Computed values

formula & space group & theory & unit cell volume (12 atoms) [Å³] \\
\hline
WNbSe4 & Cmmm, No. 65 & PBEsol & 260.4 \\